Computed values

r²SCAN+rVV10 gives rhombohedral S2TlY (R-3m) a computed bandgap of 1.7 eV. WC predicts that Ag2ZnPbTe4 (I-42m) (at 4 GPa) has a computed bandgap of 0.0 eV. hybrid DFT (HSE06) gives orthorhombic BBr6Sc4 (Pbam) a computed bandgap of 0.0 eV. hybrid DFT (HSE06) predicts that rhombohedral B2HfO6Sr (R-3) has a computed bandgap of 7.1 eV. HISS predicts that hexagonal Ge2Mo3SiTi3 (P-62m) has a computed bandgap of 0.0 eV. DD-RSH-CAM with spin-orbit coupling predicts that triclinic Au2K2S4Sn (P-1) (lattice parameters and atomic positions from r2SCAN+rVV10) has a computed bandgap of 3.4 eV. Measurements on Au2K2S4Sn (P-1) find a band gap of 2.75 eV (triclinic). sX-LDA predicts that cubic IrPb2 (Fm-3m) has a computed bandgap of 0.0 eV. DFT (LDA) gives MnWB4 (Immm) a computed bandgap of 0.0 eV.